Calculated properties

SrY2Pt9 (R-3m) by r2SCAN meta-GGA -> Sr 4d contribution to N(EF) in states per eV per Sr atom 0.34, Y 4d contribution to N(EF) in states per eV per Y atom 0.46, Pt 5d contribution to N(EF) in states per eV per Pt atom 0.60
CaRu2Sb3 (Cmcm) by r2SCAN meta-GGA -> Ca 3d contribution to N(EF) in states per eV per Ca atom 0.24, Ru 4d contribution to N(EF) in states per eV per Ru atom 0.72, Sb 5s contribution to N(EF) in states per eV per Sb atom 0.023, Sb 5p contribution to N(EF) in states per eV per Sb atom 0.32
Cu7Pt (Fm-3m) by r2SCAN meta-GGA -> Pt 5d contribution to N(EF) in states per eV per Pt atom 0.21, Cu 3d contribution to N(EF) in states per eV per Cu atom 0.089
MnPd6Zn (P4/mmm) by r2SCAN meta-GGA -> Mn 3d contribution to N(EF) in states per eV per Mn atom 0.19, Pd 4d contribution to N(EF) in states per eV per Pd atom 0.97, Zn 3d contribution to N(EF) in states per eV per Zn atom 0.009
Ag3Gd3GeSi2 (P-62m) by r2SCAN meta-GGA -> Gd 5d contribution to N(EF) in states per eV per Gd atom 0.15, Gd 4f contribution to N(EF) in states per eV per Gd atom 0.008, Ag 4d contribution to N(EF) in states per eV per Ag atom 0.019, Ge 4s contribution to N(EF) in states per eV per Ge atom 0.002, Ge 4p contribution to N(EF) in states per eV per Ge atom 0.19, Si 3p contribution to N(EF) in states per eV per Si atom 0.054
AgAu5Ca4 (P4/mmm) by r2SCAN meta-GGA -> Ca 3d contribution to N(EF) in states per eV per Ca atom 0.52, Ag 4d contribution to N(EF) in states per eV per Ag atom 0.012, Au 5d contribution to N(EF) in states per eV per Au atom 0.043
Ba8IrAg2Au (P2/m) by r2SCAN meta-GGA -> Ba 5d contribution to N(EF) in states per eV per Ba atom 0.66, Ir 5d contribution to N(EF) in states per eV per Ir atom 0.11, Ag 4d contribution to N(EF) in states per eV per Ag atom 0.015, Au 5d contribution to N(EF) in states per eV per Au atom 0.019
Cu5Y (F-43m) by r2SCAN meta-GGA -> Y 4d contribution to N(EF) in states per eV per Y atom 1.06, Cu 3d contribution to N(EF) in states per eV per Cu atom 0.16
Al2BaIrZn (P4/mmm) by r2SCAN meta-GGA -> Ba 5d contribution to N(EF) in states per eV per Ba atom 1.04, Ir 5d contribution to N(EF) in states per eV per Ir atom 0.40, Zn 3d contribution to N(EF) in states per eV per Zn atom 0.009, Al 3p contribution to N(EF) in states per eV per Al atom 0.23
Ti2V2Zn (I4/mmm) by r2SCAN meta-GGA -> Ti 3d contribution to N(EF) in states per eV per Ti atom 1.14, V 3d contribution to N(EF) in states per eV per V atom 1.01, Zn 3d contribution to N(EF) in states per eV per Zn atom 0.022
Rh7Si6Zr4 (Im-3m) by r2SCAN meta-GGA -> Zr 4d contribution to N(EF) in states per eV per Zr atom 0.47, Rh 4d contribution to N(EF) in states per eV per Rh atom 0.37, Si 3p contribution to N(EF) in states per eV per Si atom 0.10
GeLa2Pd2 (C2/c) by r2SCAN meta-GGA -> La 5d contribution to N(EF) in states per eV per La atom 0.34, La 4f contribution to N(EF) in states per eV per La atom 0.034, Pd 4d contribution to N(EF) in states per eV per Pd atom 0.084, Ge 4s contribution to N(EF) in states per eV per Ge atom 0.012, Ge 4p contribution to N(EF) in states per eV per Ge atom 0.17
Mn2Sc3Si3 (Cmcm) by r2SCAN meta-GGA -> Sc 3d contribution to N(EF) in states per eV per Sc atom 0.74, Mn 3d contribution to N(EF) in states per eV per Mn atom 0.78, Si 3p contribution to N(EF) in states per eV per Si atom 0.20